Computed values

## amorphous Al51La33Ta16 oxide
r2SCAN+rVV10 results
remark: a learned potential made the glass; this method failed its lab check; its conductivities tend to be low
thermal conductivity at 600 K from Allen-Feldman theory: 0.938 W/(m·K)

## amorphous Ge39Sb12Se27S22
r2SCAN+rVV10 results
remark: a learned potential made the glass; this method failed its lab check; its conductivities tend to be low
thermal conductivity at 100 K from Allen-Feldman theory: 0.170 W/(m·K)
thermal conductivity at 150 K from Allen-Feldman theory: 0.184 W/(m·K)
thermal conductivity at 200 K from Allen-Feldman theory: 0.190 W/(m·K)
thermal conductivity at 250 K from Allen-Feldman theory: 0.193 W/(m·K)
thermal conductivity at 400 K from Allen-Feldman theory: 0.197 W/(m·K)
thermal conductivity at 500 K from Allen-Feldman theory: 0.197 W/(m·K)

## amorphous Si66La34 oxide
r2SCAN+rVV10 results
remark: a learned potential made the glass; this method failed its lab check; its conductivities tend to be low
thermal conductivity at 600 K from Allen-Feldman theory: 0.761 W/(m·K)

## In26.4Hf11.3O62.3 glass
r2SCAN+rVV10 results
remark: a learned potential made the glass; this method failed its lab check; its conductivities tend to be low
thermal conductivity at 100 K from Allen-Feldman theory: 0.435 W/(m·K)
thermal conductivity at 150 K from Allen-Feldman theory: 0.578 W/(m·K)
thermal conductivity at 200 K from Allen-Feldman theory: 0.679 W/(m·K)
thermal conductivity at 250 K from Allen-Feldman theory: 0.750 W/(m·K)
thermal conductivity at 400 K from Allen-Feldman theory: 0.858 W/(m·K)
thermal conductivity at 500 K from Allen-Feldman theory: 0.890 W/(m·K)